First-principles data

SiGe (Pmma), -1.5% biaxial strain in the (001) plane by PBEsol => transverse speed of sound in a polycrystal 3.771 km/s, elastic Debye temperature 451.8 K
ordered Ga0.5Al0.5N (R-3m), under uniaxial strain of +0.8% in the [0001] direction by PBEsol => transverse speed of sound in a polycrystal 5.492 km/s, elastic Debye temperature 871.9 K
RuIr3 (Pm-3m) by PET-OMAD-S (machine-learned potential) => transverse speed of sound in a polycrystal 3.601 km/s, elastic Debye temperature 493.5 K
cubic lutetium dihydride by PBEsol (remark: doubtful) => transverse speed of sound in a polycrystal 2.599 km/s, elastic Debye temperature 395.2 K; vs measured: Debye temperature 361 K
Li4Ga4Si3Ge (P-43m) by PET-OMat-S (machine-learned potential) => transverse speed of sound in a polycrystal 3.459 km/s, elastic Debye temperature 441.5 K
ordered AlSb0.5P0.5 (P-4m2) by PBEsol => transverse speed of sound in a polycrystal 3.205 km/s, elastic Debye temperature 366.0 K
InBN2 (P-4m2), +0.5% (001) biaxial strain by PBEsol => transverse speed of sound in a polycrystal 4.203 km/s, elastic Debye temperature 648.1 K
ordered NaMg0.75Zn0.25As (I-42m) by LDA => transverse speed of sound in a polycrystal 2.587 km/s, elastic Debye temperature 309.9 K
ZrTi2B6 (R-3m) by PET-OMAD-S (machine-learned potential) => transverse speed of sound in a polycrystal 6.578 km/s, elastic Debye temperature 1031 K
ordered K0.75Na0.25MgSb (I4mm) by PET-OMAD-S (machine-learned potential) => transverse speed of sound in a polycrystal 2.052 km/s, elastic Debye temperature 218.0 K
ordered Ge0.25Si0.75 (P-4m2), +2.4% (110) biaxial strain by PBEsol => transverse speed of sound in a polycrystal 4.277 km/s, elastic Debye temperature 508.2 K
CaCd3O4 (Pm-3m) by PBEsol => transverse speed of sound in a polycrystal 2.897 km/s, elastic Debye temperature 408.9 K